FeCuAl2 [Fm-3m] | r2SCAN meta-GGA | real part of the dielectric function at 633 nm -5.1 | ε″(633 nm) 27
B2 ScRu [Pm-3m] | r2SCAN meta-GGA | real part of the dielectric function at 633 nm 3.7 | ε″(633 nm) 6.4